V2FeSi (space group Ama2); r2SCAN; hull distance 49 meV atom⁻¹; electronic density of states at the Fermi level N(E_F) 0.67 per eV per atom; band value of the electronic specific heat coefficient 6.32 mJ/(mol K²); density 6.40 g cm⁻³
Ba2In3PdPt4 (space group P-4m2, #115); r2SCAN; hull distance 88 meV atom⁻¹; cohesive energy E_c 4.50 eV atom⁻¹; electronic density of states at the Fermi level N(E_F) 0.46 per eV per atom; band value of the electronic specific heat coefficient 10.8 mJ/(mol K²); density 10.61 g cm⁻³; DFT+SOC formation energy -0.654 eV atom⁻¹
ScCoNiSn (space group F-43m); r2SCAN; hull distance 22 meV atom⁻¹; cohesive energy E_c 4.63 eV atom⁻¹; electronic density of states at the Fermi level N(E_F) 0.23 per eV per atom; band value of the electronic specific heat coefficient 2.16 mJ/(mol K²); density 7.69 g cm⁻³; DFT+SOC formation energy -0.465 eV atom⁻¹
HfZr5Zn4 (space group P4/mmm); r2SCAN; hull distance 19 meV atom⁻¹; cohesive energy E_c 4.31 eV atom⁻¹; electronic density of states at the Fermi level N(E_F) 0.56 per eV per atom; band value of the electronic specific heat coefficient 13.2 mJ/(mol K²); density 7.70 g cm⁻³; DFT+SOC formation energy -0.245 eV atom⁻¹
Ag2BaGa5 (space group Immm, #71); r2SCAN; hull distance 99 meV atom⁻¹; cohesive energy E_c 2.97 eV atom⁻¹; electronic density of states at the Fermi level N(E_F) 0.34 per eV per atom; band value of the electronic specific heat coefficient 6.32 mJ/(mol K²); density 6.91 g cm⁻³
Ag2Ge4La3Rh2 (space group Immm, #71); r2SCAN; hull distance 36 meV atom⁻¹; cohesive energy E_c 4.79 eV atom⁻¹; electronic density of states at the Fermi level N(E_F) 0.59 per eV per atom; band value of the electronic specific heat coefficient 15.3 mJ/(mol K²); density 7.91 g cm⁻³
As2Ca (space group Pnma, #62); r2SCAN; hull distance 21 meV atom⁻¹; cohesive energy E_c 3.47 eV atom⁻¹; electronic density of states at the Fermi level N(E_F) 0.07 per eV per atom; band value of the electronic specific heat coefficient 0.51 mJ/(mol K²); density 4.54 g cm⁻³
Ba7Au4Zn (space group Cm); r2SCAN; hull distance 46 meV atom⁻¹; cohesive energy E_c 2.99 eV atom⁻¹; electronic density of states at the Fermi level N(E_F) 0.68 per eV per atom; band value of the electronic specific heat coefficient 19.2 mJ/(mol K²); density 6.06 g cm⁻³; DFT+SOC formation energy -0.528 eV atom⁻¹
B4Ba2Ir3Rh2 (space group Fmmm, #69); r2SCAN; hull distance 0.0 meV atom⁻¹; cohesive energy E_c 6.12 eV atom⁻¹; electronic density of states at the Fermi level N(E_F) 0.33 per eV per atom; band value of the electronic specific heat coefficient 8.5 mJ/(mol K²); density 11.03 g cm⁻³; DFT+SOC formation energy -0.553 eV atom⁻¹
NiY5 (space group C2/m, #12); r2SCAN; hull distance 90 meV atom⁻¹; cohesive energy E_c 4.26 eV atom⁻¹; electronic density of states at the Fermi level N(E_F) 0.83 per eV per atom; band value of the electronic specific heat coefficient 11.64 mJ/(mol K²); density 4.83 g cm⁻³
PtSc (space group Cmcm, #63); r2SCAN; hull distance 37 meV atom⁻¹; cohesive energy E_c 6.14 eV atom⁻¹; electronic density of states at the Fermi level N(E_F) 0.71 per eV per atom; band value of the electronic specific heat coefficient 3.36 mJ/(mol K²); density 10.72 g cm⁻³; DFT+SOC formation energy -1.256 eV atom⁻¹ [observed: PtSc (CsCl type, Pm-3m): Sommerfeld coefficient = 2.64 mJ/(mol K²); PtSc (phase not stated): formation enthalpy = -209.6 kJ/mol, or -1.086 eV/atom (298 K, high temperature calorimetry)]
Au2Cu2Sn (space group P4/mbm, #127); r2SCAN; hull distance 89 meV atom⁻¹; cohesive energy E_c 3.57 eV atom⁻¹; electronic density of states at the Fermi level N(E_F) 0.25 per eV per atom; band value of the electronic specific heat coefficient 2.90 mJ/(mol K²); density 12.95 g cm⁻³; DFT+SOC formation energy 0.009 eV atom⁻¹
La2Pd21Si6 (space group Fm-3m, #225); r2SCAN; hull distance 0.0 meV atom⁻¹; cohesive energy E_c 4.94 eV atom⁻¹; electronic density of states at the Fermi level N(E_F) 0.46 per eV per atom; band value of the electronic specific heat coefficient 31.0 mJ/(mol K²); density 9.74 g cm⁻³
Mo3Nb2Ti (space group Cmmm, #65); r2SCAN; hull distance 37 meV atom⁻¹; cohesive energy E_c 5.83 eV atom⁻¹; electronic density of states at the Fermi level N(E_F) 1.04 per eV per atom; band value of the electronic specific heat coefficient 14.70 mJ/(mol K²); density 8.82 g cm⁻³
V4ZnC2P (space group P-6m2); r2SCAN; hull distance 59 meV atom⁻¹; cohesive energy E_c 5.45 eV atom⁻¹; electronic density of states at the Fermi level N(E_F) 0.40 per eV per atom; band value of the electronic specific heat coefficient 7.52 mJ/(mol K²); density 5.87 g cm⁻³
Ga12LaRh6 (space group R-3m, #166); r2SCAN; hull distance 66 meV atom⁻¹; cohesive energy E_c 4.33 eV atom⁻¹; electronic density of states at the Fermi level N(E_F) 0.26 per eV per atom; band value of the electronic specific heat coefficient 11.8 mJ/(mol K²); density 8.36 g cm⁻³